{"compound": "Mn2PdPt3", "space_group": "Pmc21", "method": "DFT (r2SCAN)", "computed band gap E_g [eV]": 0.00}
{"compound": "BaNiC2O6", "space_group": "R-3m", "method": "LAK", "remark": "not the ground state", "computed band gap E_g [eV]": 2.63}
{"compound": "PtIn10S10", "space_group": "Pbam", "method": "hybrid DFT (HSE06)", "computed band gap E_g [eV]": 0.35}
{"compound": "RaSr2Bi2", "space_group": "P-3m1", "method": "r²SCAN+rVV10", "computed band gap E_g [eV]": 1.27}
{"compound": "C28H22O2S4", "space_group": "P2_1/c", "system": "under 1 GPa", "method": "HSE06+D3(BJ)", "computed band gap E_g [eV]": 1.63}
{"compound": "C6H2N2S2", "space_group": "P-1", "method": "r²SCAN+rVV10", "computed band gap E_g [eV]": 2.27}
{"compound": "Mn2O3", "space_group": "Pbca", "experiment": "Mn2O3 (ζ, perovskite, P-1): band gap = 0.45 eV (direct)", "method": "hybrid DFT (HSE06)", "computed band gap E_g [eV]": 2.25}
{"compound": "K2CdGeTe4", "space_group": "I-42m", "method": "hybrid DFT (HSE06)", "computed band gap E_g [eV]": 1.13}
{"compound": "δ-MoN", "space_group": "P6_3mc", "experiment": "band gap = 0 eV (hexagonal, ordered, a metal, no gap)", "method": "r²SCAN+D4", "computed band gap E_g [eV]": 0.00}
{"compound": "PtNi9", "space_group": "P-6m2", "system": "spins ferromagnetic", "method": "BEEF-vdW", "computed band gap E_g [eV]": 0.00}
{"compound": "U2SbTe", "space_group": "P4/mmm", "method": "DFT (r2SCAN)", "computed band gap E_g [eV]": 0.00}
{"compound": "Ti8CN", "space_group": "Fm-3m", "method": "vdW-DF-cx", "computed band gap E_g [eV]": 0.00}
{"compound": "WSTe", "space_group": "R3m", "system": "under 4.5 GPa", "method": "HSE06+D3(BJ)", "computed band gap E_g [eV]": 0.84}
{"compound": "Sr2RuGa", "space_group": "R3m", "system": "under 1.5 GPa", "method": "DFT (r2SCAN)", "computed band gap E_g [eV]": 0.00}
{"compound": "Sn2SeI2", "space_group": "R-3m", "method": "hybrid DFT (HSE06)", "computed band gap E_g [eV]": 1.07}
{"compound": "GaAl2PAs2(100) surface", "space_group": "Immm", "system": "slab thickness = 3.6 Å", "method": "DFT-PBEsol", "computed band gap E_g [eV]": 0.21}